{"formula": "Cu4Al with bismuth occupying 1 out of 4 aluminum sites", "xc": "r2SCAN meta-GGA", "remark": "it fails the test of stability", "volume change on formation from the elements [%]": -3.30, "formation enthalpy ΔHf [eV/atom]": -0.00273, "energy relative to the lowest-energy decomposition products [eV/atom]": 0.11}
{"formula": "NiSn with Co on 4 of 10 Ni sites", "xc": "r2SCAN meta-GGA", "volume change on formation from the elements [%]": -10.19, "formation enthalpy ΔHf [eV/atom]": -0.1495, "energy relative to the lowest-energy decomposition products [eV/atom]": 0.0245}
{"formula": "Ag3Sb(s)", "xc": "r2SCAN meta-GGA", "volume change on formation from the elements [%]": -6.73, "formation enthalpy ΔHf [kJ/mol]": 16.92, "energy relative to the lowest-energy decomposition products [kJ/mol]": 16.8, "tensile modulus [GPa]": 53.7, "bulk modulus [GPa]": 84, "modulus of elasticity in shear [GPa]": 19}
{"formula": "Cu9In4 with Pt on 4 of 36 Cu sites and Zn on 2 of 16 In sites", "xc": "r2SCAN meta-GGA", "volume change on formation from the elements [%]": -8.53, "formation enthalpy ΔHf [eV/atom]": -0.114, "energy relative to the lowest-energy decomposition products [eV/atom]": 0.050}
{"formula": "NiIn with Cu on 4 of 12 Ni sites", "xc": "r2SCAN meta-GGA", "volume change on formation from the elements [%]": -6.26, "formation enthalpy ΔHf [eV/atom]": -0.1838, "energy relative to the lowest-energy decomposition products [eV/atom]": 0.0020}
{"formula": "Cu10Sn3 with Pt on 10 of 20 Cu sites", "xc": "r2SCAN meta-GGA", "remark": "it fails the test of stability", "volume change on formation from the elements [%]": -7.73, "formation enthalpy ΔHf [eV/atom]": -0.285, "energy relative to the lowest-energy decomposition products [eV/atom]": 0.11}
{"formula": "Cu3Sn with bismuth occupying 1 out of 10 tin sites", "xc": "r2SCAN meta-GGA", "volume change on formation from the elements [%]": -9.56, "formation enthalpy ΔHf [eV/atom]": 0.0221, "energy relative to the lowest-energy decomposition products [eV/atom]": 0.046}
{"formula": "PdSb2(s)", "xc": "r2SCAN meta-GGA", "volume change on formation from the elements [%]": -11.2, "formation enthalpy ΔHf [kJ/mol]": -100.8, "energy relative to the lowest-energy decomposition products [kJ/mol]": -16.8, "tensile modulus [GPa]": 97.6, "bulk modulus [GPa]": 96, "modulus of elasticity in shear [GPa]": 37}
{"formula": "Pd5Al3 in which Au and Sn respectively replace 6 of 20 Pd and 4 of 12 Al atoms", "xc": "r2SCAN meta-GGA", "volume change on formation from the elements [%]": -7.97, "formation enthalpy ΔHf [eV/atom]": -0.600, "energy relative to the lowest-energy decomposition products [eV/atom]": 0.051}
{"formula": "CuSn in which Zn and Al respectively replace 1 of 10 Cu and 2 of 10 Sn atoms", "xc": "r2SCAN meta-GGA", "remark": "it fails the test of stability", "volume change on formation from the elements [%]": -2.26, "formation enthalpy ΔHf [eV/atom]": -0.0362, "energy relative to the lowest-energy decomposition products [eV/atom]": 0.068}
{"formula": "Au2Al with copper occupying 6 out of 16 gold sites", "xc": "r2SCAN meta-GGA", "volume change on formation from the elements [%]": -3.58, "formation enthalpy ΔHf [eV/atom]": -0.296, "energy relative to the lowest-energy decomposition products [eV/atom]": -0.0029}
{"formula": "Cu2Al3 with iron occupying 4 out of 8 copper sites", "xc": "r2SCAN meta-GGA", "volume change on formation from the elements [%]": 1.10, "formation enthalpy ΔHf [eV/atom]": -0.2081, "energy relative to the lowest-energy decomposition products [eV/atom]": -0.0037}